Computed values

Task: estimate the r2SCAN with the gap of HSE06, with independent particles result for RbBC4N4 (I41/a, no. 88).
Answer: largest principal static electronic refractive index n(0) 1.55 and single-oscillator energy E_0 11.3 eV